Calculations on MgAl2Se4 (magnesium aluminum selenide) [No. 66] with r2SCAN yield a cell volume V (28 atoms) of 663.4 Å³.
With PBEsol, we obtain for AsSbSTe2 [No. 6] a unit cell volume of 275.0 Å³, a number of formula units Z of 2 and a volume per atom of 27.50 Å³.